Simulation summary

[r2SCAN] WCoNi4 (C2/m, #12): NN Ni–Ni separation = 2.48 Å, minimum cobalt–nickel bond distance d_min = 2.49 Å, minimum tungsten–nickel bond distance d_min = 2.51 Å
[r2SCAN] SrMgH4 (Cmc2_1, #36) (remark: signs depend on the cell's orientation): Pockels coefficient r33 = -2.55 pm/V, Pockels coefficient r42 = -1.44 pm/V, Pockels coefficient r13 = -0.23 pm/V, Pockels coefficient r23 = 0.12 pm/V, Pockels coefficient r51 = 0.09 pm/V
[r2SCAN] CaIr2P2 (P3221) (remark: signs depend on the cell's orientation): piezoelectric strain tensor component d11 = 14.8 pC/N, piezoelectric strain tensor component d14 = -11.6 pC/N
[r²SCAN+rVV10] Y4BiTe3 (I4/mmm, #139): calculated E_gap = 0.00 eV
[r²SCAN+rVV10] C26H6F4N4S4 (P-1): electron density-of-states effective mass = 4.6 m₀, effective density of states at the conduction band edge at room temperature = 2.5e+20 cm^-3, CB1–CB2 separation = 2.10 eV, effective mass of holes = 9.3 m₀, hole DOS effective mass = 7.0 m₀, effective DOS Nv (T = 300 K) = 4.6e+20 cm^-3
[PBEsol] FeGe3Se2Te2 (Cm, #8) (remark: not the ground state): frequency of the lowest Γ-point optical mode (negative values denote imaginary frequencies) = 33.58 1/cm
[PBEsol] Sc4InAl2N7 (Cm, #8), neutral scandium vacancy (site 4 of 4), supercell size: 42 atoms: calculated maximum gap around the Fermi energy = 1.212 eV, calculated occupied-unoccupied gap = 0.000 eV
[optB88-vdW] SrRuTeO6 (P312, #149) (remark: doubtful: the gap is so narrow that the bands may be crossed or inverted): calculated E_gap = 0.02 eV
[PBEsol] KLiO (I4/mmm, #139): frequency of the lowest Γ-point optical mode (negative values denote imaginary frequencies) = 64.12 1/cm, mean clamped-ion dielectric constant = 2.866, long-wavelength refractive index n∞ averaged over polarisation directions = 1.693
[r2SCAN] In3AlO6 (R-3), at 300 K: Λ_median of heat-carrying phonons = 130 nm, median group speed of heat-conducting phonon modes = 3.3 km s⁻¹, median relaxation time τ of the heat carriers = 33 ps
[r2SCAN] SnGeTe4, two-dimensional crystal: mean nearest-neighbor separation = 2.853 Å, height difference Δz between the highest and lowest atoms = 3.521 Å, a-axis length = 3.947 Å, cell length b = 6.987 Å, avg. NN distance at the Te site (3 neighbors) = 2.882 Å
[r²SCAN with HSE06 band edges] tin(IV) sulfide (SnS2) (Fd-3m, #227), tin vacancy: zero-phonon line for hole capture in charge state +1 = 1.05 eV, lattice reorganization energy λ (h⁺ capture, initial q = +1) = 0.85 eV, mean energy of the phonons coupled to hole capture by a centre of charge +1 = 19 meV, lower limit of the Huang-Rhys parameter for hole capture at q = +1 = 44.5, ΔEb (classical, nonradiative hole capture, q = +1) = 0.01 eV
[PBEsol] Hg3S2Se (R3m, #160): V/N = 26.5 Å3/atom
[r²SCAN+SOC] trigonal BaSi2 (P-3m1) (remark: The undoped crystal's own electrons and holes change the coefficient by 10 μV/K or more up to 10²¹ per cm³ at 300 K, up to 10²¹ at 600 K and up to 10²¹ at 900 K, and the second set's often at heavier doping and lower temperature too. Those values, of which some even have their sign reversed, hang on the overlap, and on giving electrons and holes the same relaxation time. r2SCAN can close a real gap. HSE06 gives these bands no gap): Seebeck coefficient at zero doping and T = 300 K = -1 uV/K, Seebeck coefficient at zero doping and T = 600 K = -3 uV/K, Seebeck coefficient at zero doping and T = 900 K = -7 uV/K
[r²SCAN+rVV10] Li2MgBi (Fm-3m, #225): net magnetization = 0.00 μB/atom
[r2SCAN] CaYO(BO3) (Pnma, #62), at 600 kelvin: phonon frequency at which cumulative κ_lat reaches 50% of the total = 77 1/cm, phonon frequency at which cumulative κ_lat reaches 90% of the total = 261 1/cm
[r2SCAN] CaAgAuZn2 (Imm2, #44): G = 16.3 GPa, modulus of elasticity in tension = 45.4 GPa, Poisson ratio = 0.39, mass density = 7.93 g/cc, bulk modulus B = 68.6 GPa, universal anisotropy index A^U = 1.4
[r2SCAN] Rb2HgPb (Cmcm, #63): electron density-of-states effective mass = 0.77 m₀, effective density of states at the conduction band edge at room temperature = 1.7e+19 cm^-3, CB1–CB2 separation = 0.23 eV, effective mass of holes = 0.95 m₀, hole DOS effective mass = 1.2 m₀, effective DOS Nv (T = 300 K) = 3.4e+19 cm^-3
[r²SCAN+rVV10] La3BiTe2 (Cmmm, #65): bulk modulus B0 = 58 GPa
[r2SCAN] Fe2Ni6Pt (C2/m, #12): ΔHf = -0.12 eV per atom
[r2SCAN] PtTe (P4_2/m, #84) (remark: doubtful: the gap is so narrow that the bands may be crossed or inverted): calculated lowest direct bandgap = 0.453 eV
[r2SCAN] Pb3CdSTe3 (R3m, #160): frequency of the lowest Γ-point optical mode (negative values denote imaginary frequencies) = 31.67 1/cm
[r²SCAN+rVV10] Ba2CeMnS5 (Cmc2_1, #36): energy above hull (E_hull) = 22 meV per atom, atomisation energy per atom = 5.13 eV per atom, mass density = 4.42 g/cc
[ensemble Monte Carlo (on r²SCAN's valleys corrected by HSE06)] YBiO4 (C2/c, #15), bands: hse06, direction: fastest, kelvin: 300, field: 300, length: 50: μe along the field (Monte Carlo) = 160 cm²/Vs
[r2SCAN] LaPt2SbAs (P4/nmm, #129): imaginary part of the interband dielectric function at 0.5 eV = 48, imaginary part of the interband dielectric function at 0.75 eV = 38, imaginary part of the interband dielectric function at 1 eV = 32, imaginary part of the interband dielectric function at 1.25 eV = 22, imaginary part of the interband dielectric function at 1.5 eV = 15, imaginary part of the interband dielectric function at 2 eV = 15
[HSE06] O-Ge glass (33.3 at.% Ge, balance O), interstitial copper atom, arithmetic mean over sites (remark: this method missed its lab check; a learned potential made the glass): ε_vert(-1→0) − E_VBM = 2.17 eV, EC − Et, vertical transition -1 → 0 = 3.07 eV
[r2SCAN] Ca2B5O9Cl·H2O (Cc): energy above hull (E_hull) = 0.0 meV per atom, atomisation energy per atom = 6.05 eV per atom, mass density = 2.70 g/cc [experimental value: density = 2.67 g/cm³ (hilgardite-4M, single crystal)]
[r2SCAN] NiZn3 (P6_3/mmc, #194): absolute value of eQV_zz/h at the zinc nucleus = 3.88 MHz, highest-frequency Zn NQR line = 1.13 MHz
[r2SCAN] Sc3ZrNi (C2/m, #12): volume magnetization μ0M = 0.067 T, spin polarization at the Fermi level = 8 %
[r2SCAN] Rb5Li6B11O22 (C2, #5): minimum boron–oxygen bond distance d_min = 1.33 Å, minimum lithium–oxygen bond distance d_min = 1.84 Å, minimum rubidium–oxygen bond distance d_min = 2.70 Å
[rVV10] Mo2WSe6 (Cm, #8): frequency of the lowest Γ-point optical mode (negative values denote imaginary frequencies) = 106.4 1/cm
[r²SCAN+U] β-MnTe2O5: energy above hull (E_hull) = 13 meV per atom, mass density = 5.21 g/cc, formation energy E_f calculated with spin–orbit coupling (SOC) = -1.413 eV per atom